When Hf1 O4 Sn1 [P4̄m2] is calculated with vdW-DF-cx, the volume of the conventional unit cell is 67.51 Å³, the number of formula units Z is 1 and the volume per atom is 11.25 Å³.

We ran PET-OMAD-S (machine-learned potential) on In1 N3 Si1 Zn1 [Cc] and found that its cell volume V (Z = 4) is 283.4 Å³ and its volume per atom is 11.81 Å³.

When Sc2ZrAg3 [P4/mmm] is calculated with r²SCAN+SOC, the unit cell volume (Z = 1) is 119.5 Å³.

We ran rVV10 on PdF4 [Cmce] and found that its cell volume V (20 atoms) is 248.6 Å³ and its volume per atom is 12.43 Å³.

We ran SOGGA11 on ZrTi2Nb6 [C2/m] (remark: doubtful: it relaxed to a cell whose proportions differ from the given one's by over 8%) and found that its unit-cell volume (18 atoms) is 330.5 Å³.

We ran DFT-PBEsol on Cd1 Ge4 Si1 Sr3 [Cm] and found that its cell volume V is 438.0 Å³ and its number of formula units Z is 2.

We ran DFT-HSE06 on Al7 Ni3 Pt2 Rh2 [P4/mmm] and found that its unit cell volume (14 atoms) is 180.6 Å³.

We ran DFT-r2SCAN on O4 Sb1 Ta1 [Pna2₁] and found that its unit cell volume (Z = 4) is 325.2 Å³.

When Cu7 La1 O12 [Im3̄] is calculated with DFT-HSE06, the cell volume (40 atoms) is 385.2 Å³ and the volume per atom is 9.630 Å³.

When YPt2Cu3 [Imm2] is calculated with DFT-r2SCAN, the unit cell volume (Z = 2) is 189.6 Å³.

When MgBeGe2P4 [I-4] is calculated with DFT-PBEsol, the cell volume V is 312.6 Å³ and the number of atoms in the cell is 16.

When lithium cobaltate [Pmmn] is calculated with DFT-PBEsol, the volume of the unit cell (8 atoms) is 63.72 Å³.

We ran DFT-r2SCAN on Sc3TaCo4 [P4/mmm] and found that its unit cell volume is 118.8 Å³, its number of formula units Z is 1 and its volume per atom is 14.85 Å³.

We ran DFT-PBEsol on CrOF2 [P4/mmm] (remark: not the ground state) and found that its cell volume (4 atoms) is 50.97 Å³.

We ran MACE-MPA-0 (machine-learned potential) on NaBeP [P63/mmc] and found that its unit cell volume is 101.8 Å³ and its number of atoms in the cell is 6.

We ran r²SCAN+rVV10 on Ge3 O8 Si1 [Immm] and found that its unit-cell volume is 212.7 Å³ and its number of atoms in the cell is 24.

When Ir7 Zr1 [Fm3̄m] is calculated with DFT-r2SCAN, the volume of the conventional unit cell is 473.5 Å³ and the number of formula units Z is 4.

We ran DFT-r2SCAN on Ca1 Hf3 N4 [Cmmm] and found that its cell volume V (Z = 2) is 193.4 Å³.

When Ga2 Hg1 P4 Si1 [I4̄] is calculated with DFT-HSE06, the volume of the unit cell is 332.0 Å³, the number of atoms in the cell is 16 and the volume per atom is 20.75 Å³.

We ran DFT-PBEsol on AuSn4 [I41/a] and found that its cell volume V (20 atoms) is 504.9 Å³ and its volume per atom is 25.25 Å³.

When Cu2 Mg1 Mn3 O8 [R3̄m] is calculated with DFT-PBE, the unit cell volume (hexagonal axes) is 433.8 Å³ and the number of atoms in the cell is 42.

We ran r²SCAN+rVV10 on pyrite-type lead(IV) oxide and found that its unit cell volume (Z = 4) is 153.0 Å³ and its volume per atom is 12.75 Å³.

We ran DFT-PBEsol on NdCu2Ge2 [I4/mmm] and found that its cell volume V is 170.1 Å³ and its number of atoms in the cell is 10.

When Cu1 Li2 Sb1 [F4̄3m] is calculated with DFT-r2SCAN, the volume of the unit cell (Z = 4) is 249.8 Å³.